Calculated properties

At the r²SCAN level, sodium tetrahydroxyborate (NaB(OH)4) in P212121, #19 shows a shortest H–O bond length of 0.97 Å, a shortest B–O bond length of 1.47 Å and a shortest Na–O bond length of 2.32 Å.